DFT results

PET-OMat-S (machine-learned potential) gives Sc6AsPS4 in Pmmn (2 + 2 superlattice) a Hill shear modulus of 55.26 GPa, a VRH Young's modulus of 138.7 GPa, a ν$_{VRH}$ of 0.255, a polycrystalline longitudinal sound velocity of 6.674 km s⁻¹, a transverse wave speed c$_T$ in a polycrystalline solid of 3.826 km s⁻¹ and a Debye characteristic temperature from elastic data of 478.7 K.